Ti2ZrCN2 (space group I4/mmm) by DFT-r2SCAN → volume of the conventional unit cell (12 atoms) 129.5 Å³
LaAlSeS (space group Pm) by DFT-r2SCAN → unit-cell volume 95.65 Å³, number of formula units Z 1
KAgMgSiO4 (space group Pc) by DFT-r2SCAN → cell volume 223.7 Å³, number of formula units Z 2
Sr2Ga2O5 (space group Immm) by DFT-PBEsol → conventional cell volume 369.3 Å³, number of formula units Z 2, volume per atom 20.51 Å³
NaCuAs (space group P63/mmc) by DFT-PBE → unit cell volume (6 atoms) 126.0 Å³
Au2MnSn (space group P4/mmm) by DFT-r2SCAN → cell volume V 75.48 Å³, number of atoms in the cell 4
Zn3CoFe8O16 (space group P-4m2) by r2SCAN+U → volume of the unit cell (28 atoms) 301.8 Å³, volume per atom 10.78 Å³
RbScO2 (space group R-3m) by DFT-r2SCAN → cell volume (hexagonal axes) 175.8 Å³, number of atoms in the cell 12
Cs2KRbS2 (space group P-4m2) by PET-MAD-S 1.6+D3(BJ) (machine-learned potential) → unit-cell volume (6 atoms) 241.4 Å³
Ta6Mo3W2Co (space group Immm) by EAM (force field) → cell volume V (Z = 2) 396.0 Å³, volume per atom 16.50 Å³
KBi2 (space group I4_1/amd) by DFT-PBE → cell volume V (Z = 4) 450.9 Å³
Ti4AgGa3 (space group P4/mmm) by SCAN+rVV10 (remark: doubtful: the cell may not be fully relaxed) → cell volume (8 atoms) 124.1 Å³
Al2Te3 (space group Cc) by r2SCAN+rVV10 → volume of the unit cell (20 atoms) 637.6 Å³, volume per atom 31.88 Å³
Na2TiSi4O11 (space group I4/m) by DFT-r2SCAN → cell volume V 901.4 Å³, number of formula units Z 4
LuGaC (space group P2_1/m) by SG4 → unit cell volume (6 atoms) 88.10 Å³
YAlO3 (space group R-3c) by DFT-PBEsol → volume of the conventional unit cell (hexagonal axes) 301.4 Å³, number of atoms in the cell 30
BaO2 (space group Cmcm) by PET-OMat-S (machine-learned potential) (remark: doubtful: it relaxed to a cell whose proportions differ from the given one's by over 8%) → unit cell volume (Z = 4) 261.3 Å³
Pr12Mn5Bi (space group Immm) by DFT-PBE → unit cell volume (36 atoms) 1052 Å³
ordered Sn0.6Si0.4 (space group Imm2) by GFN1-xTB (tight binding) → volume of the conventional unit cell 570.1 Å³, number of atoms in the cell 20
CsKCa2P2 (space group Pmmm) by PET-MAD-S 1.6 (machine-learned potential) → volume of the unit cell 215.5 Å³, number of formula units Z 1
In (space group P-6m2) by r2SCAN+rVV10 → cell volume V 967.9 Å³, number of atoms in the cell 37
Y4SnWS2 (space group P2/m) by DFT-PBEsol (remark: doubtful: it relaxed to a cell whose proportions differ from the given one's by over 8%) → volume of the unit cell 181.9 Å³, number of formula units Z 1, volume per atom 22.73 Å³
CsGaBr3 (space group P2_1/c) by r2SCAN+rVV10 → conventional cell volume (Z = 4) 738.4 Å³
ReB2-type RuB2 (space group P6_3/mmc) by PET-OMAD-S (machine-learned potential) → unit cell volume 52.61 Å³, number of formula units Z 2